DFT results

AlBP₂ (P4̄m2) | GGA-PBEsol | cell volume (4 atoms): 62.97 Å³